First-principles data

Crystal & Space group & Theory & Remark & Highest zone-center phonon frequency [cm-1] \\
\hline
cubic ScCuCoGa & F$\bar{4}$3m & r2SCAN & doubtful: a missing or small moment may come from starting with too little spin, or none; without LO-TO splitting & 277 \\